First-principles data

## RbK2CoO4 in I-42m
hybrid DFT (HSE06) results
max abs(m) in Co atomic spheres: 2.42 μB
max abs(m) in O atomic spheres: 0.29 μB

## KMn4(PO4)3 in Pnma
hybrid DFT (HSE06) results
max abs(m) in Mn atomic spheres: 4.19 μB

## Na2CoO3 in C2/m
hybrid DFT (HSE06) results
max abs(m) in Co atomic spheres: 1.00 μB

## Cs2Cu2NiF6 in C2/m
hybrid DFT (HSE06) results
max abs(m) in Ni atomic spheres: 1.76 μB